Calculated properties

PET-OMAD-S (machine-learned potential) predicts that CsKPdGe2 in P-6m2 (remark: without LO-TO splitting) has a highest optical phonon frequency at Γ of 373 cm⁻¹. hybrid DFT (HSE06) gives monoclinic AlRbP in C2/m, no. 12 ([010] axis strained by +1.6%, remaining dimensions unchanged) an average electron effective mass of 0.45 m0. r²SCAN with HSE06 band edges predicts that Si on Mg's site in chalcopyrite MgSiP2 in I-42d (remark: further charges may be stable) has an ε(2+/+) − E_v of 1.27 eV, an E_c − ε(2+/+) of 0.73 eV, an ε(+/0) − E_v of 1.64 eV and an E_c − ε(+/0) of 0.36 eV. r²SCAN+U gives kröhnkite-type Na₂Fe(SO₄)₂·2H₂O a stiffness matrix element C44 of 18.8 GPa, a stiffness matrix element C55 of 34.6 GPa, a stiffness matrix element C66 of 14.6 GPa, a stiffness matrix element C15 of -5.9 GPa, a stiffness matrix element C25 of 1.0 GPa and a stiffness matrix element C35 of -8.2 GPa. r²SCAN+rVV10 predicts that rhombohedral CaRb₄Cl₆ in R3̄c, no. 167 has a magnitude of C_Q(Cl) of 3.37 MHz and a maximum chlorine nuclear quadrupole resonance (NQR) frequency of 1.82 MHz. DFT (r2SCAN) gives tetragonal SnCu₄Sr₂Sb₃ in P4̄m2, no. 115 a minimum copper–antimony bond distance d_min of 2.57 Å, a minimum copper–tin bond distance d_min of 2.70 Å and a minimum strontium–antimony bond distance d_min of 3.41 Å. DFT (r2SCAN) gives orthorhombic PtCaSr in Pnma, no. 62 a mean Bader charge on strontium atoms of 1.23 e, a mean Bader charge on calcium atoms of 1.23 e and a mean Bader charge on platinum atoms of -2.47 e. DFT (r2SCAN) predicts that orthorhombic NiCuBiS₃ in P2₁2₁2₁, no. 19 (at a temperature of 600 K) has a median mean free path Λ of thermal energy carriers of 32 nm, a median group velocity v_g of the heat carriers of 1.7 km s⁻¹ and a median phonon scattering time for heat-carrying modes of 20 ps. DFT (r2SCAN) gives orthorhombic Al₄Mo₃Hf₂ in Fmmm, no. 69 a density of states at the Fermi energy including spin-orbit interaction of 0.54 per eV per atom. r²SCAN+rVV10 gives rhombohedral ZrLa₃K₃S₈ in R3̄m, no. 166 an average Bader volume of K of 21.6 Å³, an average Bader volume of La of 21.5 Å³, an average Bader volume of Zr of 12.9 Å³ and an average Bader volume of S of 35.0 Å³. rVV10 predicts that monoclinic TaZr₂Se₅Te in Cm, no. 8 has an atomic volume of 25.9 Å³/atom. DFT (r2SCAN) predicts that trigonal MoV₈Hf₃ in P3m1, no. 156 has a width of the hyperbolic region of 0.00 eV and a mean imaginary dielectric constant ε₂ due to interband transitions at wavelengths of 800 to 2500 nm of 55. DFT (r2SCAN) predicts that a (101)-oriented surface of tetragonal Ag₂SmSi₂ in I4/mmm, no. 139 (terminated by a half layer of Sm, with Ag beneath) has a shift of the outer Sm atoms toward the vacuum, relative to the slab midplane of -0.37 Å. hybrid DFT (HSE06) predicts that Mg on Sc's site next to N on O's site in cubic Sc2O3 in Ia-3 (remark: Mg_Sc–N_O(+4) can rearrange into a lower defect; the host may rearrange around Mg_Sc–N_O(+4)) has a binding energy for (Mg_Sc-N_O)[4+] from Mg_Sc[0] + N_O[4+] (positive if bound) of 1.54 eV. r²SCAN+rVV10 predicts that HfZrTaAlOx glass (Hf:Zr:Ta:Al = 52:24:15:9) (remark: a learned potential made the glass) has a phonon heat capacity C_v(100 K) in the harmonic approximation of 0.130 J g⁻¹ K⁻¹, a phonon heat capacity C_v(150 K) in the harmonic approximation of 0.197 J g⁻¹ K⁻¹, a phonon heat capacity C_v(200 K) in the harmonic approximation of 0.250 J g⁻¹ K⁻¹, a phonon heat capacity C_v(250 K) in the harmonic approximation of 0.290 J g⁻¹ K⁻¹, a phonon heat capacity C_v(300 K) in the harmonic approximation of 0.320 J g⁻¹ K⁻¹ and a phonon heat capacity C_v(400 K) in the harmonic approximation of 0.358 J g⁻¹ K⁻¹. r²SCAN+SOC gives electrons in Hg4Te3Se in Pmn21 (remark: The undoped crystal's own electrons and holes change the coefficient by 10 μV/K or more up to 10¹⁸ per cm³ at 300 K, up to 10¹⁹ at 600 K and up to 10¹⁹ at 900 K, and the second set's often at heavier doping and lower temperature too. Those values hang on the gap, and on giving electrons and holes the same relaxation time. r2SCAN usually makes a gap too narrow. HSE06 gives these bands no gap) a (S²σ/τ)_max at T = 300 K of 1.2 ×10¹⁰ W/(m K² s), a (S²σ/τ)_max at T = 600 K of 2.9 ×10¹⁰ W/(m K² s) and a (S²σ/τ)_max at T = 900 K of 6.1 ×10¹⁰ W/(m K² s).